Within r2SCAN meta-GGA, Sc2Ag3Ga2 in Cmmm is found to have a mean atoms-in-molecules (AIM) charge on Sc of 1.46 e, a mean atoms-in-molecules (AIM) charge on Ag of -0.39 e and a mean atoms-in-molecules (AIM) charge on Ga of -0.87 e.

Within r2SCAN meta-GGA, BaMg6In4 in P-6m2 is found to have a mean atoms-in-molecules (AIM) charge on Ba of 1.19 e, a mean atoms-in-molecules (AIM) charge on Mg of 1.36 e and a mean atoms-in-molecules (AIM) charge on In of -2.34 e.

Sr2Cu3Zn2 in C2/m was studied in r2SCAN meta-GGA, where its mean atoms-in-molecules (AIM) charge on Sr equals 1.26 e, its mean atoms-in-molecules (AIM) charge on Cu equals -0.59 e and its mean atoms-in-molecules (AIM) charge on Zn equals -0.38 e.

Within r2SCAN meta-GGA, Ag2AuGe in C2/c is found to have a mean atoms-in-molecules (AIM) charge on Ag of 0.10 e, a mean atoms-in-molecules (AIM) charge on Au of -0.47 e and a mean atoms-in-molecules (AIM) charge on Ge of 0.28 e.

NbVRh in Imma was studied in r2SCAN meta-GGA, where its mean atoms-in-molecules (AIM) charge on Nb equals 0.87 e, its mean atoms-in-molecules (AIM) charge on V equals 0.58 e and its mean atoms-in-molecules (AIM) charge on Rh equals -1.46 e.

Within r2SCAN+U+rVV10, AgCo2F12 in P-1 is found to have a mean atoms-in-molecules (AIM) charge on Ag of 1.79 e, a mean atoms-in-molecules (AIM) charge on Co of 2.13 e and a mean atoms-in-molecules (AIM) charge on F of -0.50 e.

Within r2SCAN meta-GGA, LaSc2Mg9 in R-3m is found to have a mean atoms-in-molecules (AIM) charge on La of 1.07 e and a mean atoms-in-molecules (AIM) charge on Sc of 1.08 e.

Within r2SCAN meta-GGA, Ta4CrSi3 in I4/mcm is found to have a mean atoms-in-molecules (AIM) charge on Ta of 0.80 e, a mean atoms-in-molecules (AIM) charge on Cr of 0.47 e and a mean atoms-in-molecules (AIM) charge on Si of -1.23 e.